Calculated properties

inverse perovskite InTm3N, (100) surface by r2SCAN → r2SCAN E_ads(N2, molecular) -4.30 eV
Ra4Ge2O in P21/m, (010) surface by r2SCAN → r2SCAN E_ads(N2, molecular) -0.64 eV
PrOs2 in P63/mmc, (0001) surface by r2SCAN → r2SCAN E_ads(N2, molecular) -1.53 eV